Formula, Space group, Theory, Spontaneous magnetization [T], Spin polarization P at the Fermi energy [%]
Y₄CoIr, C2/c, r2SCAN meta-GGA, 0.009, -11